Within PBEsol, Ag2As2CuHgS6 (P1) is found to have a cell volume V (Z = 1) of 239.1 Å³. AlPtTa (F-43m) was studied in PET-OMat-S (machine-learned potential), where its cell volume V equals 223.0 Å³, its number of atoms in the cell equals 12 and its volume per atom equals 18.59 Å³. B2GaO6Sc (R-3) was studied in HSE06, where its cell volume V (hexagonal axes, Z = 3) equals 278.4 Å³. GaLaZn (P6_3/mmc) was studied in vdW-DF3-opt1, where its cell volume V equals 134.9 Å³ and its number of atoms in the cell equals 6. K2GaPb6 (P-3m1) was studied in r²SCAN, where its cell volume V (Z = 1) equals 292.5 Å³ and its volume per atom equals 32.50 Å³. Within r²SCAN, IrLuSe3 (Pnma) is found to have a cell volume V (20 atoms) of 410.4 Å³. C6H4N2Se (P2_1/c) was studied in PET-OMAD-S+D3(BJ) (machine-learned potential), where its cell volume V equals 576.7 Å³, its number of formula units Z equals 4 and its volume per atom equals 11.09 Å³. Within PET-OMat-S (machine-learned potential), MgNb2Se6 (P4_2/mnm) is found to have a cell volume V of 449.3 Å³ and a number of formula units Z of 2. Within r²SCAN+rVV10, Ta5W11 (Pm) is found to have a cell volume V (Z = 1) of 260.6 Å³ and a volume per atom of 16.29 Å³. AlLa2Si (P2_1/m) was studied in r²SCAN, where its cell volume V equals 222.7 Å³ and its number of atoms in the cell equals 8. Zr3AlO (Pm-3m) was studied in PBEsol, where its cell volume V equals 85.20 Å³ and its number of atoms in the cell equals 5. Within r²SCAN+rVV10, H2O3Pb2 (P-3m1) is found to have a cell volume V of 100.9 Å³, a number of formula units Z of 1 and a volume per atom of 14.42 Å³. grattarolaite (Fe3O7P) (R3m) was studied in PET-OMat-S (machine-learned potential) (remark: not the ground state), where its cell volume V (hexagonal axes) equals 400.7 Å³ and its number of atoms in the cell equals 33. PtBiTe (Pmn21) was studied in vdW-DF-cx, where its cell volume V (Z = 2) equals 158.6 Å³. antifluorite ORb2 was studied in r²SCAN, where its cell volume V equals 308.7 Å³ and its number of formula units Z equals 4. Within MACE-MPA-0 (machine-learned potential), Mn2Se3 (R-3) is found to have a cell volume V (hexagonal axes, 30 atoms) of 627.3 Å³.